Simulation summary

compound	symmetry	functional	result
TaWB2	Amm2	DFT (r2SCAN)	volume of the unit cell 86.08 Å³; number of formula units Z 2
Ga3AlAs4	P3m1	DFT (PBEsol)	volume of the unit cell 181.5 Å³; number of formula units Z 1; volume per atom 22.69 Å³
TaNbSi	P3m1	DFT (PBE)	volume of the unit cell 53.21 Å³; number of formula units Z 1
TiMnGe	P-62m	DFT (PBEsol)	volume of the unit cell 120.1 Å³; number of atoms in the cell 9
KScTe2	P63/mmc	DFT (PBEsol)	volume of the unit cell (8 atoms) 251.3 Å³
V3TiC4	Cmmm	DFT (PBEsol)	volume of the unit cell 143.8 Å³; number of atoms in the cell 16; volume per atom 8.985 Å³
ilmenite-type ZnSnO3	R-3	DFT (PBEsol)	volume of the unit cell (hexagonal axes, Z = 6) 343.6 Å³
NiCN2	P-6m2	PET-OMat-S (machine-learned potential)	volume of the unit cell 78.69 Å³; number of formula units Z 2
Ge2InGaTe5	P3m1	DFT (LDA)	volume of the unit cell 241.9 Å³; number of atoms in the cell 9; volume per atom 26.88 Å³
antiperovskite Mn3GaC	-	DFT (PBEsol)	volume of the unit cell (5 atoms) 53.42 Å³
TiNbAl	P63/mmc	DFT (LDA)	volume of the unit cell (6 atoms) 95.32 Å³
YAgSe2	P212121	PET-OMat-S+D3(BJ) (machine-learned potential)	volume of the unit cell (16 atoms) 381.0 Å³; volume per atom 23.81 Å³
HfCo3C2	P6/mmm	revPBE	volume of the unit cell (Z = 1) 60.16 Å³; volume per atom 10.03 Å³
Ag7Au2Cu	Pm	HISS	volume of the unit cell 171.3 Å³; number of formula units Z 1; volume per atom 17.13 Å³
MgZrPdCu	F-43m	rev-vdW-DF2	volume of the unit cell (Z = 4) 268.1 Å³; volume per atom 16.76 Å³
Zr3Si3N8	R3	DFT (PBEsol)	volume of the unit cell (hexagonal axes, Z = 3) 489.2 Å³
Ti5Mo3	Pmm2	PET-OMAD-S (machine-learned potential)	volume of the unit cell 126.8 Å³; number of atoms in the cell 8; volume per atom 15.85 Å³
YbGa2	P63/mmc	DFT (r2SCAN)	volume of the unit cell 120.5 Å³; number of atoms in the cell 6; volume per atom 20.09 Å³
ZrSn3S7Se	P3m1	r2SCAN+D3(BJ)	volume of the unit cell (12 atoms) 279.8 Å³; volume per atom 23.32 Å³
Co6PtPd	Cm	DFT (r2SCAN)	volume of the unit cell 581.3 Å³; number of formula units Z 6; volume per atom 12.11 Å³
Y3SiSe2	Immm	r2SCAN+rVV10	volume of the unit cell 291.2 Å³; number of atoms in the cell 12
ScRh4B4	P42/nmc	DFT (r2SCAN)	volume of the unit cell (18 atoms) 202.1 Å³; volume per atom 11.23 Å³
CdSbP	P1	r2SCAN+SOC	volume of the unit cell (6 atoms) 160.9 Å³; volume per atom 26.82 Å³
RhSn2	I4/mcm	DFT (PBEsol)	volume of the unit cell 232.4 Å³; number of formula units Z 4
GaAl5N6	R32	MACE-MPA-0+D3(BJ) (machine-learned potential)	volume of the unit cell (hexagonal axes, 36 atoms) 356.8 Å³
RuNi2Ga3	P4/mmm	MACE-MPA-0 (machine-learned potential)	volume of the unit cell (6 atoms) 77.79 Å³; volume per atom 12.96 Å³
NbRh2Cu3Al2	P3m1	DFT (PBEsol)	volume of the unit cell (Z = 1) 114.5 Å³; volume per atom 14.31 Å³
RbDyTe2	R-3m	r2SCAN+rVV10	volume of the unit cell (hexagonal axes, 12 atoms) 438.7 Å³
Nb2GeSn	P-6m2	DFT (r2SCAN)	volume of the unit cell 207.9 Å³; number of formula units Z 2
Sc5InN6	C2/m	SevenNet-0+D3(BJ) (machine-learned potential)	volume of the unit cell (Z = 2) 272.3 Å³; volume per atom 11.35 Å³
calcite-type aluminum orthoborate	-	DFT (r2SCAN)	volume of the unit cell (hexagonal axes) 237.3 Å³; number of atoms in the cell 30; volume per atom 7.910 Å³
GeSbTe3	P21/m	rev-vdW-DF2	volume of the unit cell (Z = 2) 303.5 Å³; volume per atom 30.35 Å³